According to r2SCAN, a (011) slab of Ni$_4$Sn$_3$Sb (space group Pmm2) (Sn termination above 2 Ni, Sn and Sb) has a work function of 4.53 eV.

At the r2SCAN level, Sc$_4$Co$_2$Ru (space group R$\bar{3}$m) shows a largest spin moment within a sphere of 0.69 μB.

According to r2SCAN, K2PoTeO6 (space group Fm-3m) has a volume of 14.1 Å³ per atom.

At the r2SCAN level, a neutral titanium-on-aluminum antisite (site 4 of 6) in Ti$_3$TaPt$_2$Al$_6$ (space group Imm2) (supercell of 24 atoms) (remark: doubtful: the average over energy may be far from the value at the Fermi level itself, and can even change the other way) shows a density of states within about 0.4 eV of the Fermi level of 0.671 states/eV per atom.

According to HSE06, TiCu$_4$Al$_3$ (space group P4/mmm) has a formation energy of -0.24 eV per atom.

At the r2SCAN level, a (100) slab of BaVO$_2$(SeO$_3$)F (space group Pbca) (O (out of BaO) termination above Se, O, 2 O, Ba (out of BaO), F, V, O, O, V, F and BaO) shows a surface energy of 0.43 J/m².

According to r²SCAN+rVV10, a (10$\bar{1}$0) slab of alpha-beryllium oxide has a surface ionization energy of 7.37 eV.

At the optB88-vdW level, a 2D sheet of Ta$_2$WMoO$_{11}$ (space group R3m) (1-layer slab) shows a cleavage energy of 0.69 J/m².

At the r²SCAN+rVV10 level, KRe$_2$O$_4$F$_7$ (space group P2/c) shows a hole density of states mass of 9.2 m_e, an effective density of valence states at 300 K of 7e+20 per cm³ and a distance to the next valence band of 0.00 eV.

At the PBEsol level, K2BaIrO4 (space group I-4m2) shows a volume of 17.2 Å³ per atom.

According to MS0, a (100) slab of Cr$_2$As (space group P4/nmm) (7.0 Å thick) (remark: doubtful) has a net magnetic moment of 0.97 μB per atom.

According to r2SCAN, HfTi$_2$Ru$_3$ (space group P4/mmm) has an absorption of a small sphere in water (400 to 700 nm) of 6.9 μm²/μm³ and an absorption of a small sphere in water (700 to 1350 nm) of 3.3 μm²/μm³.

According to r2SCAN, Ba$_2$AlH$_7$ (space group C2/c) has a highest polar longitudinal frequency of 1552 cm-1.

According to LDA, K$_6$Hg$_3$O (space group C2/m) has a volume of 33.2 Å³ per atom.

At the HSE06 level, a silicon-site vacancy in calcium magnesium silicide (space group Pnma) (remark: further charges may be stable) shows a transition level above valence band (+2/+1) of 0.24 eV, a transition level below conduction band (+2/+1) of 0.05 eV, a transition level above valence band (+1/0) of 0.28 eV and a transition level below conduction band (+1/0) of 0.01 eV.

According to r2SCAN, CaPdSi$_3$ (space group I4mm) has a mean interband ε2 from 800 to 2500 nm of 41.

At the r2SCAN level, Mn$_7$Ni$_8$Be (space group Pm$\bar{3}$m) shows a strain at the best simple match to MgAl2O4(001) that keeps its symmetry of 0.90 %.

According to rev-vdW-DF2, TaNSe (space group R-3m) has a formation energy of -1.04 eV per atom.

According to r2SCAN, La$_5$In$_4$Al (space group P4/mmm) has a states at the Fermi level of 0.40 per eV per atom.

According to RPA+ on HSE06's orbitals, Sb migration by the interstitial mechanism in InP (zinc-blende, charge +3) has a migration barrier (in all three dimensions) of 0.79 eV.

According to r2SCAN, CoIrSn4 (space group P4/mmm) has a plasma frequency of 4.81 eV, a rms Fermi velocity of 6.48 ×10⁵ m/s, a resistivity times mean free path of 14.4 ×10⁻¹⁶ Ω m², a lowest plasma frequency of 4.11 eV, a highest plasma frequency of 5.13 eV and a resistivity times mean free path along best axis of 13.0 ×10⁻¹⁶ Ω m².

According to HSE06+SOC, ZnPt$_3$O$_6$ (space group Cmmm) has a undoped Seebeck coefficient (a, 600 K) of -1098 μV/K, a undoped Seebeck coefficient (a, 900 K) of -824 μV/K, a undoped Seebeck coefficient (b, 600 K) of -1083 μV/K, a undoped Seebeck coefficient (b, 900 K) of -798 μV/K, a undoped Seebeck coefficient (c, 600 K) of 824 μV/K and a undoped Seebeck coefficient (c, 900 K) of 585 μV/K.

According to optB88-vdW, calcium-site cadmium in Ca$_2$PdAu (space group P4/mmm) (1/16 substitution) has a density of states within about 0.4 eV of the Fermi level of 0.425 states/eV per atom.

According to PET-OMat-S (machine-learned potential), FeIr$_3$ (space group Pm$\bar{3}$m) (uniaxial strain ∥ [001]: -0.8%) has an energy relative to the unstrained cell of 0.786 meV/atom and a uniaxial stress, positive in tension of -2.228 GPa.

At the rVV10 level, Pt$_4$S$_2$Se$_5$Te (space group P3m1) (biaxial ε$_∥$ = +1.5%, (0001) plane) shows a density of states within about 0.4 eV of the Fermi level of 0.317 states/eV per atom, an energy relative to the unstrained cell of 4.575 meV/atom and a mean in-plane stress, positive in tension of 2.224 GPa.

At the r²SCAN+rVV10 level, Sn2GeTe3 (space group Immm) shows a field gradient Vzz (Sn) of -1.03 ×10²¹ V/m², a field gradient's asymmetry (Sn) of 0.03, a field gradient Vzz (Ge) of 1.88 ×10²¹ V/m², a quadrupole coupling size (Ge) of 8.91 MHz and a highest NQR line (Ge) of 1.48 MHz.

At the r2SCAN level, La$_5$AgS$_8$ (space group I$\bar{4}$) shows an electron density of states mass of 0.93 m_e, an effective density of conduction states at 300 K of 2.2e+19 per cm³, a distance to the next conduction band of 0.25 eV, a hole mass of 1.3 m_e, a hole density of states mass of 3.1 m_e and an effective density of valence states at 300 K of 1.4e+20 per cm³.

At the r2SCAN level, GaAl5 (space group Cmmm) shows a states at the Fermi level of 0.37 per eV per atom.

At the r2SCAN level, EuPd$_3$S$_4$ (space group Pm$\bar{3}$n) shows a states at the Fermi level of 0.65 per eV per atom.

At the r²SCAN+U level, NaLiFe(PO$_4$)F (space group Pnma) shows a calculated band gap of 2.94 eV.

At the r²SCAN+rVV10 with HSE06 band edges level, Fm-3m Al(111) on R-3m KLaO2(0001) (remark: this method failed a lab check: a barrier's change between two metals on one substrate) shows an electron barrier of 4.42 eV and a hole barrier of 0.711 eV.

According to r2SCAN, Y3MgN (space group Pm-3m) has a bulk modulus of 76 GPa.